Computed values

rhombohedral ScSbSe3 in R3m, No. 160 by r2SCAN+rVV10 with the gap of HSE06, with independent particles => film's extinction coefficient k at 193 nm 2.01, film's refractive index n at 193 nm 1.12
PTeSe3 in P21/m by r2SCAN+rVV10, with independent particles => film's extinction coefficient k at 193 nm 1.59, film's refractive index n at 193 nm 1.59